Calculated properties

Formula & Symmetry & Theory & Result \\
\hline
trigonal Ga$_{3}$B$_{5}$N$_{7}$P & P3m1 & r2SCAN & volume of the unit cell (Z = 1) 138.9 Å³ \\
orthorhombic zirconium zinc nitride (Zr$_{2}$ZnN) & Cmcm & N12 & volume of the unit cell 244.1 Å³; number of formula units Z 4 \\
monoclinic manganese nickel iridium silicide (Mn$_{3}$Ni$_{2}$IrSi$_{6}$) & C2/m & PBEsol & volume of the unit cell (24 atoms) 266.6 Å³ \\
orthorhombic intermetallic Ru$_{3}$Ni & Pmmm & rev-vdW-DF2 & volume of the unit cell (Z = 1) 52.26 Å³ \\
tetragonal mercury cadmium zinc telluride (HgCdZn$_{2}$Te$_{4}$) & I-4 & r2SCAN+rVV10 & volume of the unit cell 499.5 Å³; number of formula units Z 2 \\
rhombohedral nickel platinum fluoride (NiPtF$_{6}$) & R-3 & SevenNet-l3i5 (machine-learned potential) & volume of the unit cell (hexagonal axes) 308.8 Å³; number of atoms in the cell 24; volume per atom 12.87 Å³ \\
face-centered cubic metallic rhodium & - & r2SCAN & volume of the unit cell (4 atoms) 54.85 Å³ \\
K6OPo2 & P-3m1 & r2SCAN & volume of the unit cell 309.9 Å³; number of atoms in the cell 9 \\
cubic Laves phase LaRu$_{2}$ & - & LDA & volume of the unit cell 429.1 Å³; number of atoms in the cell 24 \\
2H-aluminium phosphide & - & SevenNet-0 (machine-learned potential) & volume of the unit cell 83.33 Å³; number of formula units Z 2 \\
tetragonal Sr$_{4}$GeTe$_{2}$ & I-42d & r2SCAN+rVV10 & volume of the unit cell (28 atoms) 952.0 Å³ \\
NbRh4Ga3 & Pmma & r2SCAN & volume of the unit cell (Z = 2) 228.0 Å³ \\